formula	symmetry	case	functional	result
SrWxCr1−xO4 (x = 0.5)	I4_1/a	random alloy	HSE06	calculated band-gap energy 4.12 eV
Mg3HfRh8	P3m1	-	MACE-MPA-0 (machine-learned potential)	volume 16.1 Å³/atom
Nb5PdSe8	P1	dopants close together	r2SCAN	minimum distance between the two palladium atoms 2.743 angstrom
In3VO7	Cmcm	-	HSE06	calculated band-gap energy 2.66 eV